{"compound": "copper scandium aluminum oxide Cu2ScAlO4", "space_group": "P-3m1", "system": "300 K", "method": "r²SCAN", "lattice thermal conductivity (a) [W/(m K)]": 15, "lattice thermal conductivity (b) [W/(m K)]": 15, "lattice thermal conductivity (c) [W/(m K)]": 25}